compound  symmetry  functional  remark  result
BaCaAsH  #186  MACE-MPA-0 (machine-learned potential)  -  volume of the conventional unit cell 228.8 Å³; number of atoms in the cell 8
WPS$_{5}$  #15  PET-MAD-S 1.6 (machine-learned potential)  -  unit cell volume (28 atoms) 601.7 Å³
HfZrTi6Si8  Cmmm  MACE-MPA-0 (machine-learned potential)  -  unit cell volume (32 atoms) 490.5 Å³; volume per atom 15.33 Å³
TaNb$_{2}$O$_{6}$  #136  r²SCAN  -  volume of the conventional unit cell (Z = 2) 213.8 Å³
ZrW$_{2}$O$_{7}$  #15  r2SCAN+rVV10  -  volume of the unit cell (Z = 4) 480.0 Å³; volume per atom 12.00 Å³
Rb$_{4}$ZnPAs  #160  revPBE+D3(BJ)  -  cell volume (hexagonal axes) 835.6 Å³; number of formula units Z 3; volume per atom 39.79 Å³
NaCd$_{4}$P$_{3}$  #166  DFT-LDA  -  cell volume (hexagonal axes) 512.6 Å³; number of formula units Z 3
Sr2Ni2Ir  Immm  r²SCAN  -  unit cell volume 208.8 Å³; number of formula units Z 2; volume per atom 20.88 Å³
Fe$_{5}$CuO$_{8}$  #166  GGA-PBE  not the ground state  cell volume (hexagonal axes, 42 atoms) 452.3 Å³
InBN$_{2}$  #187  optB86b-vdW  -  unit cell volume 57.36 Å³; number of formula units Z 1
Ru$_{2}$AgCu$_{3}$  #38  HSE  -  unit-cell volume (Z = 2) 162.6 Å³
Al$_{2}$(CN$_{2}$)$_{3}$  #12  r2SCAN+rVV10  -  conventional cell volume (Z = 2) 230.3 Å³
gray tin (Sn)  -  GGA-PBEsol  -  unit cell volume (8 atoms) 295.7 Å³
LuPO$_{4}$  #63  r²SCAN  -  unit cell volume (24 atoms) 279.4 Å³
NaBaAs  #187  GGA-PBEsol  -  unit cell volume 90.56 Å³; number of atoms in the cell 3
AlGa$_{2}$  #139  BEEF-vdW  -  unit cell volume 108.9 Å³; number of formula units Z 2; volume per atom 18.16 Å³
Cd$_{5}$HgSTe$_{5}$  #25  PET-OMat-S (machine-learned potential)  -  cell volume 414.8 Å³; number of formula units Z 1
Hf$_{5}$Nb$_{3}$C$_{8}$  #99  SevenNet-l3i5 (machine-learned potential)  -  cell volume (Z = 1) 194.3 Å³
PbCd$_{4}$Se$_{5}$  #44  GGA-PBE  -  volume of the conventional unit cell (20 atoms) 635.8 Å³
Ga$_{5}$P$_{2}$As$_{2}$Sb  #5  MACE-MPA-0+D3(BJ) (machine-learned potential)  -  cell volume V (20 atoms) 454.0 Å³
Ge$_{2}$BiSbTe$_{5}$  #8  GGA-PBEsol  -  cell volume (18 atoms) 551.9 Å³
ReMnGe$_{3}$  #116  r²SCAN  -  volume of the conventional unit cell 309.0 Å³; number of formula units Z 4; volume per atom 15.45 Å³
L12 FePt3  Pm-3m  GGA-PBEsol  -  cell volume V (Z = 1) 57.16 Å³
InN  -  PET-OMAD-S (machine-learned potential)  -  unit cell volume 62.12 Å³; number of formula units Z 2